DFT-r2SCAN gives SrCaN2 [C2/m] a M_tot per f.u. of 0.00 μ_B.

r2SCAN+U gives Cs2NpI5Br [I4mm] a magnetic moment per formula unit of 0.00 μB.